Calculated properties

| compound | space group | method | result | experiment |
|---|---|---|---|---|
| HfP₂ | I4/mcm | r²SCAN | energy above the convex hull 0.0 meV atom⁻¹; crystal binding energy relative to isolated atoms 5.40 eV atom⁻¹; density of states at the Fermi energy 0.13 per eV per atom; bare electronic specific heat coefficient γ 0.93 mJ/(mol K²); theoretical density 7.81 g/cm3; formation enthalpy with spin-orbit coupling -1.015 eV atom⁻¹ | HfP2 (Pnma): density 8.165 g/cm³ (X-ray) |
| LaY₂PdPt₂Sn₃ | Amm2 | r²SCAN | energy above the convex hull 15 meV atom⁻¹; crystal binding energy relative to isolated atoms 5.26 eV atom⁻¹; density of states at the Fermi energy 0.31 per eV per atom; bare electronic specific heat coefficient γ 6.48 mJ/(mol K²); theoretical density 9.61 g/cm3; formation enthalpy with spin-orbit coupling -1.089 eV atom⁻¹ | - |
| Y₂RuIn₈ | P4/mmm | r²SCAN | energy above the convex hull 0.0 meV atom⁻¹; crystal binding energy relative to isolated atoms 3.52 eV atom⁻¹; density of states at the Fermi energy 0.34 per eV per atom; bare electronic specific heat coefficient γ 8.7 mJ/(mol K²); theoretical density 7.70 g/cm3 | - |
| Ti₆P₂O | C2/m | PBEsol+DMFT | Sommerfeld constant 18.846 mJ/(mol K²) | - |